Computed values

PbAg$_{3}$P$_{7}$ (space group No. 11) by r²SCAN → net moment 0.00 μB/formula unit
PdNi$_{2}$ (space group No. 139) by r²SCAN → net moment 1.84 μB/formula unit
BaCl (space group Fm-3m) by PBE → net moment 0.00 μB/formula unit
CoV2O6 (space group P21/c) by r²SCAN → net moment 0.00 μB/formula unit
InAsTe$_{3}$ (space group No. 14) by r²SCAN → net moment 0.00 μB/formula unit
PbSi$_{7}$ (space group No. 215) by r²SCAN → net moment 0.00 μB/formula unit
VP$_{4}$O$_{12}$ (space group No. 15) by r²SCAN+U → net moment 1.00 μB/formula unit
FeMnF$_{6}$ (space group No. 5) by r²SCAN+U → net moment 0.00 μB/formula unit
Pd$_{7}$Pt$_{3}$Fe$_{2}$ (space group No. 12) by LDA (remark: another spin order may be lower) → net moment 8.90 μB/formula unit
PtNa$_{2}$As (space group No. 63) by r²SCAN+rVV10 → net moment 0.00 μB/formula unit
Ni$_{2}$V$_{5}$Si (space group No. 25) by r²SCAN → net moment 0.00 μB/formula unit
NaCeP2Se6 (space group P21/c) by revPBE → net moment 1.0 μB/formula unit
TiFeAsSe$_{2}$ (space group No. 6) by r²SCAN+rVV10 → net moment 0.00 μB/formula unit
Ho$_{2}$Sr$_{3}$O$_{6}$ (space group No. 167) by HSE06 (remark: 4f moments left out) → net moment 0.00 μB/formula unit
GaPt$_{2}$ (space group No. 225) by r²SCAN → net moment 0.00 μB/formula unit
InPt$_{8}$Ti$_{8}$Si$_{7}$ (space group No. 216) by PBEsol → net moment 0.00 μB/formula unit
KNa3Ba4Mg4Ga4Se16 (space group I-4) by r²SCAN → net moment 0.00 μB/formula unit
L10 PtCo by PBEsol → net moment 2.34 μB/formula unit
KLaMg4As4 (space group C2/c) by r²SCAN → net moment 0.00 μB/formula unit
BiNi$_{2}$Sb (space group No. 187) by r²SCAN → net moment 0.00 μB/formula unit
HgAu$_{3}$MnBe$_{3}$ (space group No. 146) by PBEsol → net moment 0.00 μB/formula unit
SrO (space group P63/mmc) by r²SCAN → net moment 0.00 μB/formula unit
Pd$_{2}$V (space group No. 63) by v2-sregTM (remark: other calculations of this phase find no net moment) → net moment 0.69 μB/formula unit
Sr2CuFeO3Se (space group P4/nmm) by HSE03 (remark: other calculations of this phase find no net moment) → net moment 5.00 μB/formula unit